Simulation summary

Task: estimate the HSE06 result for MnSb2 (space group #58) (remark: doubtful: it relaxed to a cell whose proportions differ from the given one's by over 8%).
Answer: conventional cell volume 153.5 Å³ and number of formula units Z 2

Q: What does r2SCAN give for Ba6ZnIn3 (space group #11)?
A: The conventional cell volume is 803.4 Å³ and the number of atoms in the cell is 20.

Task: estimate the r2SCAN result for Ti6CN2 (space group #136).
Answer: conventional cell volume 225.7 Å³ and number of atoms in the cell 18

Task: estimate the r2SCAN result for Li3PS3O (space group Cm).
Answer: conventional cell volume (Z = 2) 271.2 Å³

Q: What does TM give for Hf2TiZrN4 (space group P2/m)?
A: The conventional cell volume is 89.53 Å³, the number of atoms in the cell is 8 and the volume per atom is 11.19 Å³.

Q: What does SevenNet-0 (machine-learned potential) give for LaZnAs (space group #156)?
A: The conventional cell volume is 68.38 Å³ and the number of formula units Z is 1.

Q: What does r2SCAN give for YFe6Ga6 (space group #71)?
A: The conventional cell volume is 369.7 Å³ and the number of atoms in the cell is 26.

Q: What does SevenNet-0 (machine-learned potential) give for NiAuSn (space group #139)?
A: The conventional cell volume is 214.1 Å³ and the number of atoms in the cell is 12.